r2SCAN gives InTi3N2 (P63/mmc) a lowest plasma frequency of any direction of 2.61 eV, a highest plasma frequency of any direction of 2.91 eV, a plasma frequency along a of 2.91 eV, a plasma frequency along b of 2.91 eV, a plasma frequency along c of 2.61 eV and a root-mean-square Fermi velocity of 2.64 10⁵ m/s.
r2SCAN gives tetragonal SnPa2Sb3 (No. 115) a lowest plasma frequency of any direction of 1.57 eV, a highest plasma frequency of any direction of 3.50 eV, a plasma frequency along a of 3.50 eV, a plasma frequency along b of 3.50 eV, a plasma frequency along c of 1.57 eV and a root-mean-square Fermi velocity of 3.68 10⁵ m/s.